MnInCl$_3$ in Pm-3m; r2SCAN+U+rVV10; magnetic moment per formula unit: 0.00 μB
CdHSF in P6$_3$mc; r2SCAN+rVV10; net moment per formula unit: 0.00 μB
Y$_2$CoS in P2$_1$/m; HSE06 hybrid DFT (remark: another spin order may be lower); net moment: 0.78 μB/formula unit
Mg$_5$Ag in P-6m2; r2SCAN meta-GGA; magnetic moment: 0.00 μB/formula unit
InAlS$_3$ in P6$_3$mc; HSE06 hybrid DFT; total magnetic moment per formula unit: 0.00 Bohr magnetons
Hf$_2$MnSi$_2$ in P4/mbm; r2SCAN meta-GGA; net moment: 2.61 μB/formula unit
ZrVS$_4$ in Pc; r2SCAN meta-GGA (remark: another spin order may be lower); magnetic moment: 1.00 μB per formula unit
KCu$_4$Te$_3$Se in R-3m; r2SCAN meta-GGA; total spin moment: 0.00 μB per formula unit
SrPa2Cl11 in I4/mcm; r2SCAN+rVV10; net moment per formula unit: 0.00 μB
calcium monophosphide in Fm-3m; DFT (PBEsol); total magnetic moment: 0.00 μB/formula unit
CsKMoOF$_5$ in Imm2; HSEsol (remark: another spin order may be lower); magnetic moment per formula unit: 1.00 μB
SrNb$_2$Se$_4$ in Pbcm; r2SCAN+rVV10; total magnetic moment: 0.00 μB/formula unit
MgNi in P4/mmm; DFT (PBEsol); net magnetic moment: 0.00 μB per formula unit
Na$_3$MoO$_3$N in Pmn2$_1$; r2SCAN meta-GGA; total magnetic moment per formula unit: 0.00 μB
Ba$_2$Ge in Pnma; r2SCAN meta-GGA; net magnetic moment: 0.00 μB per formula unit
Be$_{11}$C$_4$N$_2$ in R-3m; r2SCAN+rVV10; magnetic moment: 0.00 μB per formula unit
NaZn$_3$V$_4$O$_{12}$ in R-3; r2SCAN+U; net magnetic moment: 3.0 μB per formula unit
silver iodide in P6$_3$/mmc; r2SCAN+rVV10; magnetic moment per formula unit: 0.00 μB
Mn3ZrN3 in P63/mmc; r2SCAN meta-GGA; magnetic moment: 4.31 μB per formula unit
Rb$_2$HgPtCl$_6$ in I4/mmm; r2SCAN meta-GGA; magnetic moment: 0.00 μB per formula unit
RbIn$_2$TiCl$_6$ in R3; WC (remark: another spin order may be lower); total magnetic moment: 1.0 μB per formula unit
UPtIn in P-62m; DFT-LDA (remark: other calculations of this phase find no net moment); net moment: 2.10 μB/formula unit
KTa(BO3)2 in R-3c; r2SCAN meta-GGA; total magnetic moment per formula unit: 0.00 μB
NbV$_3$O$_8$ in C2/m; SCAN (remark: another spin order may be lower); magnetic moment per formula unit: 4.00 μB